Calculated properties

crystal & space group & case & functional & remark & result & experiment \\
\hline
AsCuSr & No. 194 & - & r2SCAN & - & constant-volume heat capacity (Cv, 50 K) 27.9 J/(mol K); constant-volume heat capacity (Cv, 100 K) 55.2 J/(mol K); constant-volume heat capacity (Cv, 200 K) 69.0 J/(mol K); constant-volume heat capacity (Cv, 298 K) 72.0 J/(mol K); constant-volume heat capacity (Cv, 600 K) 74.1 J/(mol K); constant-volume heat capacity (Cv, 1000 K) 74.7 J/(mol K) & - \\
FeV$_2$ & No. 164 & - & PBEsol+DMFT & - & Sommerfeld coefficient γ 4.704 mJ/(mol K²) & - \\
MgNi4Sb2 & R-3m & - & PBEsol+DMFT & - & Sommerfeld coefficient γ 14.665 mJ/(mol K²) & - \\
half-Heusler ScPtSb & F-43m & - & r2SCAN & - & linear CTE α$_{avg}$ (300 K) 8.653 10⁻⁶/K; overall Grueneisen parameter (T = 300 K) 1.766; heat capacity at constant pressure (300 K) 71.73 J/(mol K); standard entropy at 298.15 K 103.62 J/(mol K) & - \\
AsGa$_2$N & No. 160 & - & PBEsol & - & lowest zone-center optical phonon frequency (negative if imaginary) 77.59 cm-1; linear CTE α$_{avg}$ (300 K) 7.684 10⁻⁶/K; basal-plane linear expansion coefficient α$_⊥$ at room temperature 7.732 10⁻⁶/K; linear expansion coefficient α$_{∥c}$ at room temperature 7.589 10⁻⁶/K; overall Grueneisen parameter (T = 300 K) 1.010; heat capacity at constant pressure (300 K) 88.12 J/(mol K) & - \\
AgSb$_3$Te$_4$ & No. 139 & - & r2SCAN+rVV10 & - & energy above the convex hull 78 meV per atom; cohesive energy per atom 2.73 eV/atom; N(E$_F$) 0.50 per eV per atom; unrenormalized Sommerfeld coefficient γ$_0$ 9.44 mJ/(mol K²); density 6.96 g/cm3; spin-orbit-corrected formation energy per atom -0.027 eV/atom & - \\
Cu$_5$LaMg & No. 62 & - & r2SCAN & - & energy above the convex hull 0.0 meV per atom; cohesive energy per atom 3.76 eV/atom; N(E$_F$) 0.41 per eV per atom; unrenormalized Sommerfeld coefficient γ$_0$ 6.72 mJ/(mol K²); density 7.13 g/cm3 & - \\
LaRh$_4$Si$_4$Sm & No. 65 & -0.5% biaxial strain in the (010) plane & PBEsol+DMFT & - & Sommerfeld coefficient γ 13.77 mJ/(mol K²) & - \\
rhombohedral BiI$_3$ & No. 148 & - & r2SCAN+rVV10 & - & constant-volume heat capacity (Cv, 50 K) 69.2 J/(mol K); constant-volume heat capacity (Cv, 100 K) 89.6 J/(mol K); constant-volume heat capacity (Cv, 200 K) 97.2 J/(mol K); constant-volume heat capacity (Cv, 298 K) 98.4 J/(mol K); constant-volume heat capacity (Cv, 600 K) 99.6 J/(mol K); constant-volume heat capacity (Cv, 1000 K) 99.6 J/(mol K) & heat capacity = 105.6 J/(mol K) (298 K) \\
CrMn$_2$V$_3$ & No. 123 & - & r2SCAN & - & energy above the convex hull 3 meV per atom; cohesive energy per atom 4.15 eV/atom; N(E$_F$) 0.40 per eV per atom; unrenormalized Sommerfeld coefficient γ$_0$ 5.58 mJ/(mol K²); density 6.79 g/cm3 & - \\
GaPd$_7$ & No. 225 & - & PBEsol+DMFT & - & Sommerfeld coefficient γ 27.624 mJ/(mol K²) & - \\
Rh$_{12}$Sc$_2$Si$_7$ & No. 147 & - & r2SCAN & - & energy above the convex hull 10 meV per atom; cohesive energy per atom 6.02 eV/atom; N(E$_F$) 0.29 per eV per atom; unrenormalized Sommerfeld coefficient γ$_0$ 14.5 mJ/(mol K²); density 8.37 g/cm3 & - \\
Hf$_3$MgN$_4$ & No. 221 & - & r2SCAN, quasi-harmonic to first order, at constant pressure, with the electrons' part, if any & - & heat capacity at constant pressure at room temperature (r2SCAN) 157.6 J/(mol K) & - \\
melt-quenched amorphous Ta$_{71}$Ni$_{18}$Ti$_{11}$ & - & - & r2SCAN & a learned potential made the glass & N(E$_F$) 0.87 per eV per atom; noninteracting Sommerfeld coefficient 2.5 ×10⁻⁴ k_B/K per atom & - \\
BaCs$_2$F$_{12}$V$_3$ & No. 12 & - & r2SCAN+U & - & energy above the convex hull 12 meV per atom; N(E$_F$) 0.19 per eV per atom; unrenormalized Sommerfeld coefficient γ$_0$ 7.9 mJ/(mol K²); density 4.27 g/cm3 & - \\
glassy Si$_{0.76}$Al$_{0.24}$O$_{0.63}$N$_{0.83}$ & - & - & r2SCAN+rVV10 & a learned potential made the glass & vibrational entropy at room temperature 1.37 k_B per atom; zero-point energy per atom 106 meV per atom & - \\
B$_2$Co$_8$YZr & No. 65 & - & r2SCAN & - & energy above the convex hull 91 meV per atom; cohesive energy per atom 5.23 eV/atom; N(E$_F$) 0.80 per eV per atom; unrenormalized Sommerfeld coefficient γ$_0$ 22.6 mJ/(mol K²); density 7.76 g/cm3 & - \\
BrNdS & No. 14 & - & r2SCAN+rVV10 & - & 50 K vibrational entropy 17.1 J/(mol K); 100 K vibrational entropy 45.0 J/(mol K); 200 K vibrational entropy 86.4 J/(mol K); 298 K vibrational entropy 114.0 J/(mol K); 600 K vibrational entropy 164.7 J/(mol K); 1000 K vibrational entropy 202.5 J/(mol K) & - \\
BrCs$_2$CuI$_3$ & No. 71 & - & r2SCAN+rVV10 & - & energy above the convex hull 55 meV per atom; cohesive energy per atom 2.78 eV/atom; N(E$_F$) 0.32 per eV per atom; unrenormalized Sommerfeld coefficient γ$_0$ 5.25 mJ/(mol K²); density 4.72 g/cm3; spin-orbit-corrected formation energy per atom -1.124 eV/atom & - \\
Ti6BAs2 & P-62m & - & r2SCAN & - & energy above the convex hull 0.0 meV per atom; cohesive energy per atom 5.33 eV/atom; N(E$_F$) 0.35 per eV per atom; unrenormalized Sommerfeld coefficient γ$_0$ 7.47 mJ/(mol K²); density 5.59 g/cm3 & - \\
δ-H$_2$Zr & - & - & r2SCAN & - & energy above the convex hull 10 meV per atom; cohesive energy per atom 4.08 eV/atom; N(E$_F$) 0.52 per eV per atom; unrenormalized Sommerfeld coefficient γ$_0$ 3.66 mJ/(mol K²); density 5.61 g/cm3 & H2Zr (I4/mmm): cohesive energy = 4.19 eV per atom; H2Zr (tetragonal, I4/mmm): density = 5.62 g/cm³ (298 K) \\
Mn2MoAl & P4/mmm & - & r2SCAN & - & energy above the convex hull 125 meV per atom; cohesive energy per atom 4.00 eV/atom; N(E$_F$) 0.59 per eV per atom; unrenormalized Sommerfeld coefficient γ$_0$ 5.60 mJ/(mol K²); density 6.63 g/cm3 & - \\
amorphous Si38H35C27 at 2.136 g/cm³ & - & - & r2SCAN+rVV10 & a learned potential made the glass; the alloy has partly unmixed & vibrational entropy at room temperature 1.167 k_B per atom; zero-point energy per atom 145 meV per atom & - \\
Co4NiAg3 & Cmmm & - & PBEsol+DMFT & - & Sommerfeld coefficient γ 266.40 mJ/(mol K²) & - \\